Simulation summary

orthorhombic AlNi5P2 (space group Immm, #71) by r²SCAN => E_above_hull 82 meV per atom, E_coh per atom 4.68 eV per atom, density of states at the Fermi level 0.57 per eV per atom, unenhanced Sommerfeld coefficient γ 10.72 mJ/(mol K²), D_calc 6.77 g/cm^3
Pt2Bi5 (space group C2/c) by r2SCAN+rVV10 => E_above_hull 53 meV per atom, E_coh per atom 3.75 eV per atom, density of states at the Fermi level 0.45 per eV per atom, unenhanced Sommerfeld coefficient γ 7.35 mJ/(mol K²), D_calc 12.62 g/cm^3, ΔEf with SOC -0.120 eV per atom
ZrAu4Zn3 (space group R-3m) by r²SCAN => E_above_hull 35 meV per atom, E_coh per atom 3.31 eV per atom, density of states at the Fermi level 0.40 per eV per atom, unenhanced Sommerfeld coefficient γ 7.52 mJ/(mol K²), D_calc 13.16 g/cm^3, ΔEf with SOC -0.352 eV per atom
orthorhombic Ag2CuPd (space group Pmma, #51) by r²SCAN => E_above_hull 58 meV per atom, E_coh per atom 3.46 eV per atom, density of states at the Fermi level 0.26 per eV per atom, unenhanced Sommerfeld coefficient γ 2.40 mJ/(mol K²), D_calc 10.49 g/cm^3
tetragonal BiSnPd5 (space group P4/mmm, #123) by r²SCAN => E_above_hull 67 meV per atom, E_coh per atom 4.05 eV per atom, density of states at the Fermi level 0.40 per eV per atom, unenhanced Sommerfeld coefficient γ 6.65 mJ/(mol K²), D_calc 11.34 g/cm^3, ΔEf with SOC -0.298 eV per atom
Cr3FeRh6 (space group P21/m) by r²SCAN => E_above_hull 36 meV per atom, E_coh per atom 4.91 eV per atom, density of states at the Fermi level 0.91 per eV per atom, unenhanced Sommerfeld coefficient γ 21.5 mJ/(mol K²), D_calc 10.23 g/cm^3
hexagonal close-packed Ni by r²SCAN => E_above_hull 47 meV per atom, E_coh per atom 4.61 eV per atom, density of states at the Fermi level 1.53 per eV per atom, unenhanced Sommerfeld coefficient γ 3.62 mJ/(mol K²), D_calc 9.24 g/cm^3; vs experiment: Ni (Fm-3m): cohesive energy = 4.44 eV per atom (0 K), Sommerfeld coefficient = 7.1 mJ/(mol K²) (critically evaluated literature value), density = 8.9 g/cm³ (fibre)
trigonal Zn2Au2Ba3P4 (space group P-3m1, #164) by r²SCAN => E_above_hull 40 meV per atom, E_coh per atom 3.59 eV per atom, density of states at the Fermi level 0.11 per eV per atom, unenhanced Sommerfeld coefficient γ 2.8 mJ/(mol K²), D_calc 6.57 g/cm^3, ΔEf with SOC -0.919 eV per atom
orthorhombic Ir2TiZr (space group Cmcm, #63) by r²SCAN => E_above_hull 0.0 meV per atom, E_coh per atom 7.15 eV per atom, density of states at the Fermi level 0.39 per eV per atom, unenhanced Sommerfeld coefficient γ 3.68 mJ/(mol K²), D_calc 13.04 g/cm^3, ΔEf with SOC -0.992 eV per atom
monoclinic Ni9Mg2O13 (space group C2/m, #12) by r2SCAN+U => E_above_hull 85 meV per atom, density of states at the Fermi level 0.33 per eV per atom, unenhanced Sommerfeld coefficient γ 18.5 mJ/(mol K²), D_calc 5.90 g/cm^3
monoclinic Cu2Pt (space group C2/m, #12) by r²SCAN => E_above_hull 17 meV per atom, E_coh per atom 4.64 eV per atom, density of states at the Fermi level 0.42 per eV per atom, unenhanced Sommerfeld coefficient γ 2.97 mJ/(mol K²), D_calc 13.87 g/cm^3, ΔEf with SOC -0.140 eV per atom
ZrNb3V8 (space group P3m1) by r²SCAN => E_above_hull 23 meV per atom, E_coh per atom 5.22 eV per atom, density of states at the Fermi level 1.27 per eV per atom, unenhanced Sommerfeld coefficient γ 36.0 mJ/(mol K²), D_calc 6.99 g/cm^3
Ag2Au3In2 (space group C2/m) by r²SCAN => E_above_hull 71 meV per atom, E_coh per atom 3.09 eV per atom, density of states at the Fermi level 0.29 per eV per atom, unenhanced Sommerfeld coefficient γ 4.76 mJ/(mol K²), D_calc 13.17 g/cm^3, ΔEf with SOC -0.117 eV per atom
Sc8Al (space group I4/mmm) by r²SCAN => E_above_hull 79 meV per atom, E_coh per atom 4.03 eV per atom, density of states at the Fermi level 1.02 per eV per atom, unenhanced Sommerfeld coefficient γ 21.60 mJ/(mol K²), D_calc 3.00 g/cm^3
tetragonal MnZrGe (space group P4/nmm, #129) by r²SCAN => E_above_hull 43 meV per atom, E_coh per atom 4.93 eV per atom, density of states at the Fermi level 0.43 per eV per atom, unenhanced Sommerfeld coefficient γ 3.06 mJ/(mol K²), D_calc 6.94 g/cm^3
rhombohedral BiRh4Mg3 (space group R-3m, #166) by r²SCAN => E_above_hull 18 meV per atom, E_coh per atom 4.12 eV per atom, density of states at the Fermi level 0.23 per eV per atom, unenhanced Sommerfeld coefficient γ 4.40 mJ/(mol K²), D_calc 9.18 g/cm^3, ΔEf with SOC -0.441 eV per atom
Ca2RuIr3Si4 (space group P-4m2) by r²SCAN => E_above_hull 56 meV per atom, E_coh per atom 5.97 eV per atom, density of states at the Fermi level 0.41 per eV per atom, unenhanced Sommerfeld coefficient γ 9.6 mJ/(mol K²), D_calc 8.62 g/cm^3, ΔEf with SOC -0.908 eV per atom
monoclinic PdCdBr5 (space group C2/c, #15) by r2SCAN+rVV10 => E_above_hull 47 meV per atom, E_coh per atom 2.49 eV per atom, density of states at the Fermi level 0.08 per eV per atom, unenhanced Sommerfeld coefficient γ 1.33 mJ/(mol K²), D_calc 5.27 g/cm^3
hexagonal Sc3O (space group P63/mcm, #193) by r²SCAN => E_above_hull 32 meV per atom, E_coh per atom 5.31 eV per atom, density of states at the Fermi level 0.78 per eV per atom, unenhanced Sommerfeld coefficient γ 7.32 mJ/(mol K²), D_calc 3.42 g/cm^3
orthorhombic CoNbB2 (space group Pnma, #62) by r²SCAN => E_above_hull 18 meV per atom, E_coh per atom 6.49 eV per atom, density of states at the Fermi level 0.37 per eV per atom, unenhanced Sommerfeld coefficient γ 3.48 mJ/(mol K²), D_calc 7.51 g/cm^3
tetragonal AuPd2Mg3 (space group P4/mmm, #123) by r²SCAN => E_above_hull 5 meV per atom, E_coh per atom 3.47 eV per atom, density of states at the Fermi level 0.33 per eV per atom, unenhanced Sommerfeld coefficient γ 4.68 mJ/(mol K²), D_calc 8.19 g/cm^3, ΔEf with SOC -0.680 eV per atom
cubic Co3Si (space group Pm-3m, #221) by r²SCAN => E_above_hull 115 meV per atom, E_coh per atom 4.84 eV per atom, density of states at the Fermi level 0.75 per eV per atom, unenhanced Sommerfeld coefficient γ 7.12 mJ/(mol K²), D_calc 7.83 g/cm^3
orthorhombic Mg4Sr3Ge4 (space group Immm, #71) by r²SCAN => E_above_hull 14 meV per atom, E_coh per atom 3.10 eV per atom, density of states at the Fermi level 0.10 per eV per atom, unenhanced Sommerfeld coefficient γ 2.5 mJ/(mol K²), D_calc 4.05 g/cm^3
orthorhombic Ta7B4C4 (space group Immm, #71) by r²SCAN => E_above_hull 0.0 meV per atom, E_coh per atom 8.16 eV per atom, density of states at the Fermi level 0.17 per eV per atom, unenhanced Sommerfeld coefficient γ 6.0 mJ/(mol K²), D_calc 13.96 g/cm^3, ΔEf with SOC -0.764 eV per atom
monoclinic ZnAgZr (space group C2/m, #12) by r²SCAN => E_above_hull 68 meV per atom, E_coh per atom 3.50 eV per atom, density of states at the Fermi level 0.58 per eV per atom, unenhanced Sommerfeld coefficient γ 4.14 mJ/(mol K²), D_calc 8.07 g/cm^3
PtSbTe (space group Pmn21) by r2SCAN+rVV10 => E_above_hull 70 meV per atom, E_coh per atom 4.22 eV per atom, density of states at the Fermi level 0.52 per eV per atom, unenhanced Sommerfeld coefficient γ 3.69 mJ/(mol K²), D_calc 9.94 g/cm^3, ΔEf with SOC -0.381 eV per atom
Ba3Nb2S7 (space group I4/mmm) by r2SCAN+rVV10 => E_above_hull 16 meV per atom, E_coh per atom 5.35 eV per atom, density of states at the Fermi level 0.23 per eV per atom, unenhanced Sommerfeld coefficient γ 6.4 mJ/(mol K²), D_calc 4.62 g/cm^3
rhombohedral RuI3 (space group R-3, #148) by r2SCAN+rVV10 => E_above_hull 0.0 meV per atom, E_coh per atom 2.91 eV per atom, density of states at the Fermi level 0.68 per eV per atom, unenhanced Sommerfeld coefficient γ 6.40 mJ/(mol K²), D_calc 6.13 g/cm^3, ΔEf with SOC -0.136 eV per atom; vs experiment: RuI3 (hexagonal, P63/mcm): density = 6 g/cm³ (298 K); RuI3 (phase not stated): formation enthalpy = -65.7 kJ/mol (298 K)
Co3FeS8 (space group R-3) by r²SCAN => E_above_hull 12 meV per atom, E_coh per atom 4.00 eV per atom, density of states at the Fermi level 0.30 per eV per atom, unenhanced Sommerfeld coefficient γ 8.6 mJ/(mol K²), D_calc 4.89 g/cm^3
orthorhombic Zr3Hf5 (space group Pmm2, #25) by r²SCAN => E_above_hull 23 meV per atom, E_coh per atom 6.10 eV per atom, density of states at the Fermi level 0.68 per eV per atom, unenhanced Sommerfeld coefficient γ 12.88 mJ/(mol K²), D_calc 10.63 g/cm^3, ΔEf with SOC 0.005 eV per atom
orthorhombic AlRh5Sc6 (space group Immm, #71) by r²SCAN => E_above_hull 39 meV per atom, E_coh per atom 5.52 eV per atom, density of states at the Fermi level 0.40 per eV per atom, unenhanced Sommerfeld coefficient γ 11.3 mJ/(mol K²), D_calc 6.60 g/cm^3
tetragonal PtYCa2Ba (space group P4/mmm, #123) by r²SCAN => E_above_hull 78 meV per atom, E_coh per atom 3.68 eV per atom, density of states at the Fermi level 0.70 per eV per atom, unenhanced Sommerfeld coefficient γ 8.30 mJ/(mol K²), D_calc 4.49 g/cm^3, ΔEf with SOC -0.464 eV per atom